crystal & space group & case & method & remark & result \\
\hline
BaYCuTe$_2$Se & Cmcm & hydrogen interstitial, in the growth that favours it most & r2SCAN+rVV10 with HSE06 band edges & - & defect formation energy at mid-gap 1.92 eV \\
LaAuInGa$_2$ & Imm2 & - & r2SCAN & - & average Bader volume of La 23.6 Å^3; average Bader volume of Au 26.8 Å^3; average Bader volume of In 21.5 Å^3; average Bader volume of Ga 19.4 Å^3 \\
Mn$_2$HfSe$_6$ & C2/m & - & r2SCAN+rVV10 & - & total magnetic moment per atom 0.0 μB/atom \\
ScGa$_2$AlN$_4$ & Cmmm & substitutional titanium impurity at the gallium site, 1 in 8 & PBEsol & doubtful: the moment doesn't fit the electron count, so bands are partly filled on this k-mesh & total spin magnetic moment of the cell 0.515 μB; maximum spin magnetic moment on a single atom 0.242 μB \\
tetragonal Ba$_2$OTe (001)/rhombohedral GeTe (11$\bar{2}$0) heterojunction & - & - & r2SCAN+rVV10 with HSE06 band edges & - & VBO (Ba$_2$OTe − GeTe) -0.75 eV; CBO (Ba$_2$OTe − GeTe) 0.96 eV \\
glassy 57.3Al$_2$O$_3$-29.1SiO$_2$-13.7La$_2$O$_3$ (mol%) & - & - & r2SCAN+rVV10 & a learned potential made the glass & mass density 3.68 g/cm3 \\
NiPd$_{12}$Bi$_3$ & P4/mmm & - & r2SCAN & - & NN Ni–Pd separation 2.72 angstrom; closest Pd–Pd contact distance 2.72 angstrom; NN Pd–Bi separation 2.80 angstrom \\
La$_6$BiO$_{12}$ & R$\bar{3}$ & neutral lanthanum-site vacancy, La-rich & r2SCAN & - & unrelaxed defect formation energy 14.85 eV; change in total magnetic moment -1 μB \\
rock-salt BaO & - & substitutional arsenic impurity at the oxygen site, 1 in 16 & r2SCAN & doubtful & maximum spin magnetic moment on a single atom 0.541 μB \\
La$_6$MnGe$_2$S$_{14}$ & P3 & at 600 K & r2SCAN & - & phonon frequency below which 50% of the heat is carried for a grain size of 100 nm 39 cm-1; phonon frequency below which 90% of the heat is carried for a grain size of 100 nm 71 cm-1 \\
AgCNS & C2/c & +3% uniaxial strain along [100] & evGW0@r2SCAN & - & calculated min. direct gap 4.248 eV \\
BaAl(BO$_3$)F$_2$ & P$\bar{6}$2c & self-localized electron & r2SCAN & - & energy gain upon self-trapping 1.10 eV; trap level below the conduction band edge 3.74 eV; structural distortion energy ΔE$_{dist}$ 2.64 eV; barrier height for site-to-site hopping 1.07 eV \\
SmRh2B2C & I4/mmm & - & r2SCAN & - & ρ × λ (worst axis) 15.7 ×10⁻¹⁶ Ω m² \\
Ba$_2$Nb$_2$O$_7$ & C2/m & - & mBEEF & - & calculated band gap 4.9 eV \\
KErMo$_2$O$_8$ & Pbcn & - & r2SCAN & - & 2p-projected electron count per O site in the occupied bands 4.8; O 2p-band center vs. VBM (occupied states) -2.07 eV \\
HoCrBr6 & C2 & - & HSE06 & 4f levels left out & calculated band gap 3.0 eV \\
BaGaBi2 & P4/mmm & - & r2SCAN+rVV10 & - & average volume per atom 31 Å^3/atom \\
AlB2-type ThNi$_2$ (0001) grown on cubic BAs (111)B & - & - & r2SCAN+rVV10 & - & minimum atom–atom distance between film and substrate 1.99 angstrom; interface dipole potential -0.23 eV \\
Y$_2$RuGe & Amm2 & - & r2SCAN & - & Ge NQCC (absolute value) 5.89 MHz; highest ν$_{NQR}$(Ge) 0.928 MHz \\
BaSr$_2$CdBr$_8$ & P2/m & - & r2SCAN+rVV10 & - & average Bader volume of Ba 28.6 Å^3; average Bader volume of Sr 19.8 Å^3; average Bader volume of Cd 17.3 Å^3; average Bader volume of Br 42.2 Å^3 \\
TiPd3In2 & P4/mmm & - & r2SCAN & metallic, and in good metals electrons carry most of the heat & ratio of bulk modulus to shear modulus 3.16; speed of longitudinal sound waves 4.54 km s⁻¹; transverse sound velocity 2.14 km s⁻¹; mean sound speed 2.41 km s⁻¹; Debye temperature 280 K; minimum lattice thermal conductivity 0.75 W/(m K) \\
FrReO$_4$ & I4$_1$/a & - & r2SCAN & - & average Bader volume of Fr 41.1 Å^3; average Bader volume of Re 12.0 Å^3; average Bader volume of O 19.9 Å^3 \\
Ta$_8$Pt & I4/mmm & - & rSCAN & doubtful: it includes the strain energy of another functional's geometry & E$_{form}$ -0.2 eV per atom \\
La2Rh3Zn & R-3m & In substituting for Zn, 1 in 4 & HSE06 & - & density of states within about 0.4 eV of the Fermi energy 0.355 states/eV per atom \\
hexagonal Mg (10$\bar{1}$0) grown on A15 Nb$_3$Te (100) & - & - & r2SCAN+rVV10 & - & ideal work of separation (W$_{sep}$) 2.30 J/m^2; minimum atom–atom distance between film and substrate 2.78 angstrom; contact potential across the interface -0.219 eV \\
Ca$_2$PtGaO$_6$ & P2$_1$/c & - & r2SCAN & - & vibrational Helmholtz energy A$_{vib}$ at 50 K 63 meV/atom; vibrational Helmholtz energy A$_{vib}$ at 100 K 61 meV/atom; vibrational Helmholtz energy A$_{vib}$ at 200 K 53 meV/atom; vibrational Helmholtz energy A$_{vib}$ at 298 K 37 meV/atom; vibrational Helmholtz energy A$_{vib}$ at 600 K -50 meV/atom; vibrational Helmholtz energy A$_{vib}$ at 1000 K -220 meV/atom \\
SiSF8 & R3m & (01-15) surface & r2SCAN+rVV10 & - & surface energy 0.1 J/m^2 \\
CuNiGe$_2$O$_6$ & C2/c & - & r2SCAN+U shifted to the HSE06 gap & - & direct absorption onset at α = 1 μm⁻¹ 3.64 eV; calculated absorption onset energy minus bandgap 0.12 eV; direct absorption onset at α = 10 μm⁻¹ 5.05 eV; linear absorption coefficient (direct transitions, 589 nm) 0.00 per μm; limiting efficiency of a 0.5-micrometre-thick solar cell based on the direct absorption spectrum 0.6 % \\
TlAgBiBr5 & C2/c & - & r2SCAN+rVV10 & - & average volume per atom 33 Å^3/atom \\
PbTh$_2$N$_2$ & I4/mmm & - & r2SCAN & - & orbital-resolved DOS at E$_F$ for Pb 6s (eV⁻¹ per Pb atom) 0.034; orbital-resolved DOS at E$_F$ for Pb 6p (eV⁻¹ per Pb atom) 0.94; orbital-resolved DOS at E$_F$ for Th 6d (eV⁻¹ per Th atom) 0.12; orbital-resolved DOS at E$_F$ for Th 5f (eV⁻¹ per Th atom) 0.085; orbital-resolved DOS at E$_F$ for N 2p (eV⁻¹ per N atom) 0.064 \\
cubic PbS (110)/ferroelectric orthorhombic ZrO$_2$ (110) heterojunction & - & - & r2SCAN+rVV10 with HSE06 band edges & - & VBO (PbS − ZrO$_2$) 2.87 eV \\
CaNiZn & P63/mmc & - & r2SCAN & - & density of states at the Fermi level 0.49 per eV per atom \\